DFT results

* HfTiAu2 (P4mm): r2SCAN formation energy per atom -0.52 eV per atom